r2SCAN with HSE06 band edges gives antisite Ga on the La sublattice (Ga_La) in lanthanum gallium oxide La₃GaO₆ [Cmc2₁, No. 36] (site 8b at 0.19 0.39 0.04) (remark: further charges may be stable) a ZPL energy for hole capture by the -2 charge state of 3.76 eV, a Franck-Condon shift dFC for capture of a hole by a center of charge -2 of 1.34 eV, a ⟨ħω⟩ (h⁺ capture, initial q = -2) of 45 meV, a Huang–Rhys factor (lower bound) for hole capture in the -2 charge state of 29.5 and a photoluminescence peak energy for radiative recombination of a valence-band hole with the defect in charge state -2 of 2.42 eV. r2SCAN with HSE06 band edges predicts that F on O's site in LaNbO4 [I41/a] has a ZPL energy for hole capture by the 0 charge state of 4.28 eV, a Franck-Condon shift dFC for capture of a hole by a center of charge 0 of 0.95 eV, a ⟨ħω⟩ (h⁺ capture, initial q = 0) of 76 meV, a Huang–Rhys factor (lower bound) for hole capture in the 0 charge state of 12.5, a classical barrier height Eb for nonradiative h⁺ capture at q = 0 of 2.94 eV and a photoluminescence peak energy for radiative recombination of a valence-band hole with the defect in charge state 0 of 3.34 eV. r2SCAN with HSE06 band edges gives a Li substitutional on Ca (Li_Ca) in CaGeSiO₅ [C2/c, No. 15] (remark: further charges may be stable) a ZPL (e⁻ capture at q = 0) of 4.17 eV, a reorganisation energy λ for electron capture by a centre of charge 0 of 1.39 eV, an average vibrational quantum for electron capture by a centre of charge 0 of 68 meV, a lower bound on the HR factor for electron capture at charge 0 of 20.5, a classical CC-diagram barrier to nonradiative electron trapping by a defect of charge 0 of 1.40 eV and a PL peak position for radiative electron capture by the 0 charge state of 2.79 eV. r2SCAN with HSE06 band edges gives a Li substitutional on Sr (Li_Sr) in Sr₃P₆O₆N₈ [P-3, No. 147] (site 2d at 1/3 2/3 0.12) (remark: further charges may be stable) a ZPL (e⁻ capture at q = 0) of 5.25 eV, a reorganisation energy λ for electron capture by a centre of charge 0 of 1.22 eV, a PL peak position for radiative electron capture by the 0 charge state of 4.03 eV and an emission FWHM at 300 K for electron capture in charge state 0 of 0.78 eV. r2SCAN+rVV10 with HSE06 band edges gives Cl on O's site in WOF4 [I4] (remark: further charges may be stable) a ZPL energy for hole capture by the 0 charge state of 3.58 eV, a Franck-Condon shift dFC for capture of a hole by a center of charge 0 of 0.73 eV, a ⟨ħω⟩ (h⁺ capture, initial q = 0) of 93 meV, a Huang–Rhys factor (lower bound) for hole capture in the 0 charge state of 7.9, a classical barrier height Eb for nonradiative h⁺ capture at q = 0 of 2.75 eV and a photoluminescence peak energy for radiative recombination of a valence-band hole with the defect in charge state 0 of 2.84 eV. r2SCAN with HSE06 band edges gives an In substitutional on Sn (In_Sn) in KSnPS₄ [P2₁/c, No. 14] a ZPL (e⁻ capture at q = 0) of 1.45 eV, a reorganisation energy λ for electron capture by a centre of charge 0 of 0.89 eV, an average vibrational quantum for electron capture by a centre of charge 0 of 24 meV, a lower bound on the HR factor for electron capture at charge 0 of 36.9, a classical CC-diagram barrier to nonradiative electron trapping by a defect of charge 0 of 0.09 eV and a PL peak position for radiative electron capture by the 0 charge state of 0.56 eV. r2SCAN with HSE06 band edges predicts that an O substitutional on F (O_F) in gallium aluminum fluoride GaAlF₆ [R-3, No. 148] has a ZPL energy for hole capture by the -1 charge state of 4.99 eV, a Franck-Condon shift dFC for capture of a hole by a center of charge -1 of 1.73 eV, a ⟨ħω⟩ (h⁺ capture, initial q = -1) of 66 meV, a Huang–Rhys factor (lower bound) for hole capture in the -1 charge state of 26.1, a classical barrier height Eb for nonradiative h⁺ capture at q = -1 of 1.53 eV and a photoluminescence peak energy for radiative recombination of a valence-band hole with the defect in charge state -1 of 3.25 eV. r2SCAN+rVV10 with HSE06 band edges gives a Mo substitutional on As (Mo_As) in Cs₃AsS₄ [Pnma, No. 62] a ZPL energy for hole capture by the 0 charge state of 1.95 eV, a Franck-Condon shift dFC for capture of a hole by a center of charge 0 of 0.55 eV, a ⟨ħω⟩ (h⁺ capture, initial q = 0) of 40 meV, a Huang–Rhys factor (lower bound) for hole capture in the 0 charge state of 13.5, a classical barrier height Eb for nonradiative h⁺ capture at q = 0 of 0.91 eV and a photoluminescence peak energy for radiative recombination of a valence-band hole with the defect in charge state 0 of 1.41 eV. r2SCAN+rVV10 with HSE06 band edges predicts that a missing Cd atom (v_Cd) in cadmium zinc telluride Cd₃ZnTe₄ [I-42m, No. 121] (site 2a at 0 0 0) has a ZPL (e⁻ capture at q = +2) of 1.29 eV and a reorganisation energy λ for electron capture by a centre of charge +2 of 1.44 eV. r2SCAN with HSE06 band edges gives a N substitutional on O (N_O) in double perovskite Sr₂NdTaO₆ (site 4e at 0.37 0.27 0.56) a ZPL (e⁻ capture at q = 0) of 3.12 eV, a reorganisation energy λ for electron capture by a centre of charge 0 of 1.34 eV, an average vibrational quantum for electron capture by a centre of charge 0 of 47 meV, a lower bound on the HR factor for electron capture at charge 0 of 28.4, a classical CC-diagram barrier to nonradiative electron trapping by a defect of charge 0 of 0.59 eV and a PL peak position for radiative electron capture by the 0 charge state of 1.78 eV. r2SCAN with HSE06 band edges predicts that a Sm substitutional on Hf (Sm_Hf) in hafnium titanium oxide HfTi₃O₈ [P-1, No. 2] has a ZPL (e⁻ capture at q = 0) of 3.07 eV, a reorganisation energy λ for electron capture by a centre of charge 0 of 1.00 eV, an average vibrational quantum for electron capture by a centre of charge 0 of 62 meV, a lower bound on the HR factor for electron capture at charge 0 of 16.1, a classical CC-diagram barrier to nonradiative electron trapping by a defect of charge 0 of 1.08 eV and a PL peak position for radiative electron capture by the 0 charge state of 2.07 eV. r2SCAN with HSE06 band edges gives an Y substitutional on Ca (Y_Ca) in CaSe₂O₅ [Pbca, No. 61] a ZPL energy for hole capture by the 0 charge state of 2.62 eV, a Franck-Condon shift dFC for capture of a hole by a center of charge 0 of 1.54 eV, a ⟨ħω⟩ (h⁺ capture, initial q = 0) of 43 meV, a Huang–Rhys factor (lower bound) for hole capture in the 0 charge state of 36.1, a classical barrier height Eb for nonradiative h⁺ capture at q = 0 of 0.19 eV and a photoluminescence peak energy for radiative recombination of a valence-band hole with the defect in charge state 0 of 1.08 eV.